According to r2SCAN+rVV10, Cs2RbI3 (cesium rubidium iodide) (P-3m1) has a mn* parallel to the (001) plane of 0.36 m0 and an effective mass of electrons along the crystallographic c axis of 0.35 m0.
According to DFT-r2SCAN, K3MnO3Se (R3c) has a mn* parallel to the (001) plane of 40 m0 and an effective mass of electrons along the crystallographic c axis of 18 m0.
At the r2SCAN+rVV10 level, Sr3PbS4 (strontium lead sulfide) (Pmmm) shows an electron effective mass me* along the b direction of 0.099 m0, an electron effective mass along the a axis of 2.2 m0 and an effective mass of electrons along the crystallographic c axis of 5.3 m0.
At the DFT-r2SCAN level, CaLa2NbO6 (R-3) shows a mn* parallel to the (001) plane of 5.4 m0 and an effective mass of electrons along the crystallographic c axis of 3.8 m0.
At the DFT-r2SCAN level, La2Ti4O11 (lanthanum titanium oxide) (C2/c) shows an electron effective mass along a direction 2° from [001] of 3.9 m0, an electron effective mass me* along the b direction of 17 m0 and an electron effective mass m* along a direction tilted 2° from the reciprocal axis a* of 36 m0.
According to r2SCAN+rVV10, C8H12FeN2O4S (Pmc2_1) has an effective mass of electrons along the crystallographic c axis of 8.9 m0.
According to r2SCAN+U, BiFe2InO6 (bismuth iron indium oxide) (R3) has a mn* parallel to the (001) plane of 1.4 m0 and an effective mass of electrons along the crystallographic c axis of 14 m0.
According to DFT-r2SCAN, Y3InO6 (yttrium indium oxide) (R-3) has a mn* parallel to the (001) plane of 0.46 m0 and an effective mass of electrons along the crystallographic c axis of 0.53 m0.
At the DFT-r2SCAN level, NaPbF5 (sodium lead fluoride) (C2/c) shows an effective mass of electrons along the crystallographic c axis of 0.83 m0, an electron effective mass me* along the b direction of 0.93 m0 and an electron effective mass m* parallel to the reciprocal axis a* of 1.1 m0.
According to r2SCAN+U, Ba8V7O22 (barium vanadium oxide) (C2/m) has an electron effective mass me* along the b direction of 3.5 m0 and an electron effective mass along the a axis of 22 m0.
At the DFT-r2SCAN level, BaAs2O6 (P63/mcm) shows a mn* parallel to the (001) plane of 0.46 m0 and an effective mass of electrons along the crystallographic c axis of 0.63 m0.
According to r2SCAN+rVV10, CsRb4P4 (C2/m) has an electron effective mass along a direction 3° from [001] of 0.37 m0, an electron effective mass me* along the b direction of 2.0 m0 and an electron effective mass m* along a direction tilted 3° from the reciprocal axis a* of 3.6 m0.
According to r2SCAN+U, Sr3CoInO6 (strontium cobalt indium oxide) (R-3c) has a mn* parallel to the (001) plane of 14 m0 and an effective mass of electrons along the crystallographic c axis of 9.3 m0.
According to r2SCAN+rVV10, Na3La2HoSe6 (sodium lanthanum holmium selenide) (C2/m) has an electron effective mass me* along the b direction of 0.56 m0, an electron effective mass m* along a direction tilted 10° from the reciprocal axis a* of 0.57 m0 and an electron effective mass along a direction 10° from [001] of 0.64 m0.
According to r2SCAN+rVV10, Mg2SnSe4 (Pnma) has an effective mass of electrons along the crystallographic c axis of 0.36 m0, an electron effective mass me* along the b direction of 0.46 m0 and an electron effective mass along the a axis of 1.1 m0.
According to r2SCAN+rVV10, C6H24I2N4O2 (P21/c) has an electron effective mass m* along a direction tilted 4° from the reciprocal axis a* of 0.66 m0, an electron effective mass me* along the b direction of 1.0 m0 and an electron effective mass along a direction 4° from [001] of 1.6 m0.
According to r2SCAN+rVV10, C16H12Ca3N2O16 (P-1) has an electron effective mass along the a axis of 2.4 m0 and an electron effective mass along a direction 9° from [001] of 13 m0.
At the r2SCAN+rVV10 level, SrLaAuSe3 (strontium lanthanum gold selenide) (P2_1/m) shows an electron effective mass me* along the b direction of 0.18 m0, an electron effective mass along a direction 17° from [100] of 0.27 m0 and a conduction-band effective mass at 17° from the normal to the (001) plane of 0.84 m0.
At the r2SCAN+rVV10 level, LaCuSnSe3 (lanthanum copper tin selenide) (Cmcm) shows an electron effective mass along the a axis of 0.42 m0, an effective mass of electrons along the crystallographic c axis of 1.9 m0 and an electron effective mass me* along the b direction of 2.0 m0.
At the r2SCAN+rVV10 level, C28H34CoN4O12 (P-1) shows an electron effective mass along a direction 3° from [100] of 17 m0.
At the DFT-r2SCAN level, EuScSi2O7 (C2) shows an effective mass mn* for electrons 26° away from [101] of 7.9 m0 and an electron effective mass me* along the b direction of 11 m0.
According to DFT-r2SCAN, BaCdHP (R-3m) has a mn* parallel to the (001) plane of 0.39 m0 and an effective mass of electrons along the crystallographic c axis of 0.41 m0.
At the r2SCAN+rVV10 level, Cl4I2PtRb2 (I4/mmm) shows a mn* parallel to the (001) plane of 0.83 m0 and an effective mass of electrons along the crystallographic c axis of 0.16 m0.
According to r2SCAN+rVV10, CsTlCl2 (cesium thallium chloride) (R-3m) has a mn* parallel to the (001) plane of 0.47 m0 and an effective mass of electrons along the crystallographic c axis of 0.63 m0.
At the DFT-r2SCAN level, AgO (silver oxide) (P2_1/c) shows an electron effective mass along a direction 35° from [001] of 0.29 m0, an electron effective mass m* along a direction tilted 35° from the reciprocal axis a* of 1.3 m0 and an electron effective mass me* along the b direction of 1.6 m0.
According to r2SCAN+rVV10, C7H6BNO2 (P2_1/c) has an electron effective mass along a direction 9° from [100] of 2.5 m0, a conduction-band effective mass at 9° from the normal to the (001) plane of 6.7 m0 and an electron effective mass me* along the b direction of 8.9 m0.
According to DFT-r2SCAN, FrK2CoO2 (francium potassium cobalt oxide) (I4/mmm) has a mn* parallel to the (001) plane of 0.40 m0 and an effective mass of electrons along the crystallographic c axis of 38 m0.
At the r2SCAN+U+rVV10 level, C16H20MnN2O18 (P-1) shows an electron effective mass m* along a direction tilted 13° from the reciprocal axis a* of 9.6 m0 and an electron effective mass me* (16° off the b-axis) of 26 m0.
According to r2SCAN+rVV10, Fr2Se2 (francium selenide) (Immm) has an electron effective mass me* along the b direction of 0.52 m0, an effective mass of electrons along the crystallographic c axis of 0.62 m0 and an electron effective mass along the a axis of 0.70 m0.
According to r2SCAN+rVV10, AsPS3 (Ima2) has an electron effective mass along the a axis of 0.64 m0, an effective mass of electrons along the crystallographic c axis of 1.0 m0 and an electron effective mass me* along the b direction of 3.6 m0.
According to r2SCAN+rVV10, C10H10BiBr5N2 (P-1) has an effective mass mn* for electrons 12° away from [1−11] of 5.6 m0, an electron effective mass along a direction 20° from [100] of 6.4 m0 and an effective mass mn* for electrons 10° away from [111] of 16 m0.
According to r2SCAN+rVV10, C12H9Cl2N5OZn2 (C2/c) has an electron effective mass me* along the b direction of 6.5 m0 and an electron effective mass along a direction 4° from [100] of 12 m0.